## hexagonal FeZr6Te2 (P-62m)
r²SCAN results
mean Bader charge on zirconium atoms: 0.90 e
mean Bader charge on iron atoms: -1.99 e
mean Bader charge on tellurium atoms: -1.70 e

## trigonal Bi2Pb2Se5 (P-3m1)
r2SCAN+rVV10 results
mean Bader charge on lead atoms: 0.94 e
mean Bader charge on bismuth atoms: 1.11 e
mean Bader charge on selenium atoms: -0.82 e

## Sr3Au2In (P4/mmm)
r²SCAN results
mean Bader charge on strontium atoms: 1.33 e
mean Bader charge on gold atoms: -1.38 e
mean Bader charge on indium atoms: -1.23 e

## tetragonal Cd5OS4 (I-4m2)
r²SCAN results
mean Bader charge on cadmium atoms: 0.99 e
mean Bader charge on oxygen atoms: -1.20 e
mean Bader charge on sulfur atoms: -0.94 e

## orthorhombic BaB2Se4 (Cccm)
r2SCAN+rVV10 results
mean Bader charge on barium atoms: 1.49 e
mean Bader charge on boron atoms: 0.85 e
mean Bader charge on selenium atoms: -0.80 e

## YPd7As2 (I4/mmm)
r²SCAN results
mean Bader charge on yttrium atoms: 1.76 e
mean Bader charge on palladium atoms: -0.29 e
mean Bader charge on arsenic atoms: 0.13 e

## trigonal ScTlGeBr6 (P312)
r2SCAN+rVV10 results
mean Bader charge on thallium atoms: 0.73 e
mean Bader charge on scandium atoms: 1.92 e
mean Bader charge on germanium atoms: 1.03 e
mean Bader charge on bromine atoms: -0.61 e

## Ag9In4 (P-43m)
r²SCAN results
mean Bader charge on silver atoms: -0.18 e
mean Bader charge on indium atoms: 0.40 e

## CoFeSe4 (P21/c)
r²SCAN results
mean Bader charge on cobalt atoms: 0.57 e
mean Bader charge on iron atoms: 0.64 e
mean Bader charge on selenium atoms: -0.30 e

## Co2N (Pbcn)
r²SCAN results
mean Bader charge on cobalt atoms: 0.63 e
mean Bader charge on nitrogen atoms: -1.26 e

## monoclinic HoRbSiSe4 (P2_1/m)
r2SCAN+rVV10 results
mean Bader charge on rubidium atoms: 0.83 e
mean Bader charge on holmium atoms: 1.92 e
mean Bader charge on silicon atoms: 2.28 e
mean Bader charge on selenium atoms: -1.26 e

## rhombohedral TbKO2 (R-3m)
r²SCAN results
mean Bader charge on potassium atoms: 0.81 e
mean Bader charge on terbium atoms: 2.11 e
mean Bader charge on oxygen atoms: -1.46 e

## TaV2Sb (Ama2)
r²SCAN results
mean Bader charge on tantalum atoms: 0.19 e
mean Bader charge on vanadium atoms: 0.52 e
mean Bader charge on antimony atoms: -1.22 e

## orthorhombic FeAs4 (C222_1)
r²SCAN results
mean Bader charge on iron atoms: 0.32 e
mean Bader charge on arsenic atoms: -0.08 e

## Ir8In (I4/mmm)
r²SCAN results
mean Bader charge on iridium atoms: -0.13 e
mean Bader charge on indium atoms: 1.00 e

## monoclinic Ga5Au2Sr (C2/m)
r²SCAN results
mean Bader charge on strontium atoms: 1.43 e
mean Bader charge on gold atoms: -1.11 e
mean Bader charge on gallium atoms: 0.16 e

## trigonal Sc2LaO2N (P-3m1)
r²SCAN results
mean Bader charge on lanthanum atoms: 1.06 e
mean Bader charge on scandium atoms: 1.89 e
mean Bader charge on oxygen atoms: -1.46 e
mean Bader charge on nitrogen atoms: -1.93 e

## Lu(SeO3)F (P21/c)
r²SCAN results
mean Bader charge on lutetium atoms: 2.32 e
mean Bader charge on selenium atoms: 2.12 e
mean Bader charge on oxygen atoms: -1.21 e
mean Bader charge on fluorine atoms: -0.80 e

## La3Ir2Ga4 (C2/m)
r²SCAN results
mean Bader charge on lanthanum atoms: 1.39 e
mean Bader charge on iridium atoms: -1.41 e
mean Bader charge on gallium atoms: -0.34 e

## Ca6As2NS (P21/c)
r²SCAN results
mean Bader charge on calcium atoms: 1.38 e
mean Bader charge on arsenic atoms: -2.24 e
mean Bader charge on nitrogen atoms: -2.11 e
mean Bader charge on sulfur atoms: -1.68 e

## monoclinic ReAg3Cl7 (Cm)
r2SCAN+rVV10 results
mean Bader charge on silver atoms: 0.60 e
mean Bader charge on rhenium atoms: 1.81 e
mean Bader charge on chlorine atoms: -0.52 e

## tetragonal InZnMg6 (P4/mmm)
r²SCAN results
mean Bader charge on magnesium atoms: 1.00 e
mean Bader charge on zinc atoms: -2.85 e
mean Bader charge on indium atoms: -3.15 e

## orthorhombic ZrAgBaF7 (Pnma)
r²SCAN results
mean Bader charge on silver atoms: 0.82 e
mean Bader charge on barium atoms: 1.77 e
mean Bader charge on zirconium atoms: 2.86 e
mean Bader charge on fluorine atoms: -0.78 e

## cubic PdNiF6 (Fm-3m)
r2SCAN+U results
mean Bader charge on nickel atoms: 1.63 e
mean Bader charge on palladium atoms: 1.98 e
mean Bader charge on fluorine atoms: -0.60 e